First-principles data

LDA predicts that BaAu2Cu3 in P6/mmm has a unit cell volume of 107.7 Å³, a number of atoms in the cell of 6 and a volume per atom of 17.95 Å³.